Computed values

Calculations on MnFe2Zn (P4/mmm) with SevenNet-0 (machine-learned potential) yield a unit cell volume (4 atoms) of 46.90 Å³ and a volume per atom of 11.73 Å³.